When NiTa4Te4 (P4/mcc) is calculated with r2SCAN+rVV10, the field gradient Vzz at Ta is 16.57 10²¹ V/m², the asymmetry η of the gradient at Ta is 0.86, the frequency of ¹⁸¹Ta's highest NQR line is 250.5 MHz and the quadrupole coupling of ¹⁸¹Ta is 1270.0 MHz.